InSn3 (I-42d) / rMS-RPBEl / unit cell volume 436.4 Å³ / number of atoms in the cell 16 / volume per atom 27.28 Å³
tetragonal CuLi2PS4 (I-42m, no. 121) / SOGGA11 / conventional cell volume (Z = 2) 286.8 Å³ / volume per atom 17.92 Å³
tetragonal Pt3LuGe (P4mm, no. 99) / MACE-MPA-0 (machine-learned potential) / volume of the conventional unit cell 94.88 Å³ / number of atoms in the cell 5
monoclinic WAl4O8 (P21/c, no. 14) / hybrid DFT (HSE06) / unit-cell volume 470.1 Å³ / number of atoms in the cell 52 / volume per atom 9.040 Å³